Simulation summary

With PBE+D3(BJ), we obtain for NbPF (P-6m2) a unit-cell volume of 92.82 Å³, a number of atoms in the cell of 6 and a volume per atom of 15.47 Å³.